Calculated properties

Within DFT (PBEsol), tetragonal PdCu2In in P4/mmm is found to have a softest optical mode frequency at q = 0 (negative if unstable) of 116.7 cm-1, a direction-averaged CLTE at room temperature of 15.20 ppm/°C, an overall Grueneisen parameter (T = 300 K) of 2.384, a constant-pressure heat capacity (Cp) at room temperature of 100.20 J/(mol K) and a third-law entropy at 298.15 K of 151.72 J/(mol K).